Compound  Symmetry  Case  Theory  Shear modulus G [GPa]  Tensile modulus [GPa]
InAg₅Tm₂  No. 141  spin polarization neglected  PBE  19  53
AgMo3Te3  P63/m  -  r2SCAN  16  42
BeKP  No. 194  -  r2SCAN+rVV10  39  94
OsRe₅C₂  No. 164  -  r2SCAN  248  621
aluminum metaborate  No. 2  -  r2SCAN+rVV10  49  119
cesium magnesium iodide  No. 194  -  r2SCAN+rVV10  5  13
MgBa₂O₃  No. 36  -  r2SCAN  27  71
CuCaSb  No. 194  -  r2SCAN  39  96